compound, symmetry, method, result
orthorhombic Al₂Zn₂Hg, #71, optB86b-vdW, conventional cell volume 171.6 Å³; number of formula units Z 2
tetragonal Hf₂PbSrO₆, #132, MACE-MPA-0 (machine-learned potential), cell volume 281.5 Å³; number of formula units Z 2
tetragonal PbSn₂Si₅, #111, HSE06, unit cell volume (8 atoms) 205.1 Å³; volume per atom 25.64 Å³
monoclinic ordered Sn₂Se₂.₅S₀.₅, #10, r2SCAN+D3(BJ), unit-cell volume 255.0 Å³; number of atoms in the cell 10
orthorhombic GaAl₂Ag₃Sc₃Li₃, #44, MACE-MPA-0 (machine-learned potential), unit cell volume (24 atoms) 409.6 Å³; volume per atom 17.07 Å³
rhombohedral HfZn₂GeO₆, #146, PBE, volume of the unit cell (hexagonal axes) 325.4 Å³; number of formula units Z 3; volume per atom 10.85 Å³
tetragonal In₂CdGeN₄, #121, r²SCAN, cell volume V (Z = 2) 229.0 Å³; volume per atom 14.31 Å³
cubic WZnSrBaO₆, #216, SevenNet-0 (machine-learned potential), volume of the conventional unit cell (40 atoms) 545.1 Å³
hexagonal AgNaS, #187, MS0, cell volume V (3 atoms) 63.55 Å³
tetragonal SnCo₂Ni₅, #139, SevenNet-0 (machine-learned potential), unit-cell volume (Z = 2) 191.5 Å³
trigonal GeSi₃O₈, #150, PBEsol, cell volume V 391.9 Å³; number of formula units Z 2
LiZnSb, P63mc, PET-OMAD-S (machine-learned potential), volume of the conventional unit cell (6 atoms) 118.5 Å³
TlAlF4, I4/mcm, r2SCAN+rVV10, unit cell volume 322.6 Å³; number of atoms in the cell 24; volume per atom 13.44 Å³
cubic lithium tetrahydroborate, #216, r²SCAN, volume of the conventional unit cell 327.1 Å³; number of formula units Z 4
NiAg2Sn2, P-6m2, PBEsol, volume of the conventional unit cell (5 atoms) 93.06 Å³
cubic Pd₂Na, #227, optB88-vdW, unit cell volume 440.1 Å³; number of formula units Z 8
orthorhombic Ag₂AcBSe₄, #23, HSE06, unit cell volume (16 atoms) 368.7 Å³
tetragonal lanthanum oxybromide, #129, PBEsol, unit cell volume (6 atoms) 124.4 Å³
triclinic KH₁₁C₆O₂, #2, HSE06+D3, unit-cell volume 382.4 Å³; number of formula units Z 2; volume per atom 9.560 Å³
hexagonal NaKRb₄Sb₂, #187, r²SCAN, unit cell volume 355.0 Å³; number of atoms in the cell 8
orthorhombic TaCu₃Te₂Se₂, #35, PET-OMat-S+D3(BJ) (machine-learned potential), unit cell volume 368.9 Å³; number of atoms in the cell 16; volume per atom 23.05 Å³
tetragonal AlMg₂LiS₄, #82, r²SCAN, cell volume V 338.4 Å³; number of atoms in the cell 16
orthorhombic tribromofluoromethane, #62, LDA, volume of the conventional unit cell (20 atoms) 420.7 Å³
orthorhombic Cu₄Y₃Si₄, #71, PBEsol, unit cell volume 359.2 Å³; number of formula units Z 2; volume per atom 16.33 Å³
FeSbAs, Pmn21, r²SCAN, unit cell volume 110.6 Å³; number of atoms in the cell 6; volume per atom 18.44 Å³
tetragonal InFeLa₃, #99, r²SCAN, unit-cell volume (5 atoms) 146.1 Å³
orthorhombic Al₂Ga₂Ca, #44, PBEsol, unit cell volume 203.2 Å³; number of formula units Z 2
cubic CdRhIrTi, #216, HSE12, cell volume (16 atoms) 242.5 Å³; volume per atom 15.15 Å³
NbPdGa, I4mm, r2SCAN+SOC, cell volume 93.01 Å³; number of atoms in the cell 6; volume per atom 15.50 Å³
monoclinic Sn₃SeTe₂, #12, MACE-MPA-0 (machine-learned potential), unit cell volume (24 atoms) 744.3 Å³; volume per atom 31.01 Å³
cubic SnNiCu₂, #225, MS2, conventional cell volume (Z = 4) 210.2 Å³
trigonal YLiSTe, #156, r²SCAN, unit cell volume (Z = 1) 106.7 Å³